Simulation summary

* interface of Ba0.5Pb0.5TiO3 with KTa0.5Nb0.5O3, strained to Ba0.5Pb0.5TiO3 (001): a dielectric-dependent hybrid + spin-orbit coupling (remark: this method failed a lab check: barrier for electrons) ΔEc (KTa0.5Nb0.5O3 relative to Ba0.5Pb0.5TiO3) -0.149 eV
* Ba7SrPd3 [Cm], (20-1) surface, ending in 3 Ba over Sr: r²SCAN+rVV10 work function φ 2.52 eV
* TiNbO4 [Cmmm]: r²SCAN D_calc 5.100 g cm⁻³, average nearest-neighbour interatomic distance 1.986 Å, average distance d_avg from Ti to the 6 nearest atoms 1.980 Å
* Sc3InGaN5 [Imm2], -3% biaxial strain in the (001) plane: r²SCAN effective mass of electrons 0.35 mₑ
* Ba-Sn-Al compound Ba2SnAl [#160], using the Ba2GaAl cell parameters: WC (remark: doubtful) density of states within about 0.2 eV of the Fermi energy 0.822 states/eV per atom, ⟨vF⟩ 3.201 10⁵ m/s
* Mg-Au-Bi compound Mg4Au5Bi [#123]: r²SCAN volume-normalised absorption cross-section of a small spherical particle in water over 400–700 nm 12 μm²/μm³, volume-normalised absorption cross-section of a small spherical particle in water over 700–1350 nm 2.1 μm²/μm³
* CoNi deposited on amorphous ZrO2: r²SCAN (remark: a learned potential made the glass; this method failed a lab check: effective work function on HfO₂) effective work function 4.431 eV
* α-Sr3(PO4)2 [R-3m]: r²SCAN electron DOS effective mass 0.48 mₑ, effective DOS Nc (T = 300 K) 8.2e+18 per cm³, energy difference between the first and second conduction bands 0.41 eV, effective mass of holes 3.0 mₑ, valence-band density-of-states effective mass 5.4 mₑ, 300 K effective density of valence-band states NV 3.1e+20 per cm³
* AcSb (actinium antimonide) [#225]: r²SCAN+rVV10 density of states at the Fermi energy including spin-orbit interaction 0.04 per eV per atom
* RbNpS3 (rubidium neptunium sulfide) [#221], 237Np Mössbauer resonance: r²SCAN+rVV10 Np IS vs. NpAl2 -20 mm/s
* AlVO4 (aluminum vanadium oxide) [#63]: r²SCAN calculated band gap Eg 3.54 eV
* Hf3TiS2Se6 [C2], sheet, 2 layers: PET-OMAD-S+D3(BJ) (machine-learned potential) energy of cleavage 0.77 J/m2
* Rb2MnI5Br [#107]: SevenNet-l3i5 (machine-learned potential) bulk modulus K 10 GPa
* YRu2CP (100) surface [#63], 5.6-Å-thick slab: HSE work function φ 4.02 eV
* alpha-TeO2, H interstitial (H_i), under the most favorable growth conditions for the defect: r²SCAN with HSE06 band edges formation energy (charge +1, Fermi level at VBM) -1.48 eV, formation energy (charge -1, Fermi level at VBM) 4.44 eV
* Hg3S2O7 [C2]: rev-vdW-DF2 mean atomic volume 17.3 Å3/atom